Simulation summary

1. CaIrSn [#129]: MACE-MPA-0 (machine-learned potential) cell volume V (Z = 2) 142.0 Å³
2. fcc ruthenium: EAM (force field) unit cell volume 57.25 Å³, number of atoms in the cell 4
3. InAl2BAs4 [R3m]: DFT-PBEsol volume of the conventional unit cell (hexagonal axes) 523.3 Å³, number of atoms in the cell 24, volume per atom 21.80 Å³
4. Mg4ZrRh5 [#123]: DFT-r2SCAN unit cell volume (10 atoms) 154.3 Å³
5. LiZnC12 [#191]: MACE-MPA-0 (machine-learned potential) (remark: doubtful: it relaxed to a cell whose proportions differ from the given one's by over 8%) unit cell volume 167.9 Å³, number of formula units Z 1
6. La3Cu2Al4 [C2/m]: DFT-r2SCAN cell volume 416.2 Å³, number of atoms in the cell 18
7. Sc10RuZn3 [P63/mmc]: DFT-r2SCAN cell volume V 591.1 Å³, number of atoms in the cell 28, volume per atom 21.11 Å³
8. Al8PNAs2Bi2Sb2 [#6]: DFT-PBEsol conventional cell volume 399.0 Å³, number of formula units Z 1, volume per atom 24.94 Å³
9. Hf3Rh2PdAl3 [#189]: DFT-PBEsol volume of the conventional unit cell (9 atoms) 150.1 Å³
10. In4NAsBi2 [#156]: DFT-PBEsol unit-cell volume (Z = 1) 231.2 Å³, volume per atom 28.90 Å³
11. NaInV2Cl6 [#149]: DFT-r2SCAN conventional cell volume 248.1 Å³, number of atoms in the cell 10
12. CoIn3 [P42/mnm]: DFT-r2SCAN unit cell volume (16 atoms) 327.8 Å³
13. MgCdSn2Bi4 [I-4]: DFT-PBEsol unit cell volume 598.1 Å³, number of formula units Z 2
14. CdHg3Se2Te2 [Cmm2]: MACE-MPA-0 (machine-learned potential) unit cell volume (16 atoms) 542.3 Å³
15. YbUSi2O7 [C2]: r²SCAN+U unit cell volume (22 atoms) 298.1 Å³
16. aluminum hydroxide [#8]: r²SCAN+rVV10 volume of the unit cell 199.6 Å³, number of atoms in the cell 28